Calculated properties

Q: What does r²SCAN, static, by perturbation theory give for RbCaBrCl2 (P4mm)?
A: The largest static d for like polarisations is 0.22 pm/V and the powder-averaged static d is 0.18 pm/V.

Task: estimate the r²SCAN result for the (5 1 -1) surface plane of Fe-Ni compound Fe2Ni5 (C2/c).
Answer: work function 4.78 eV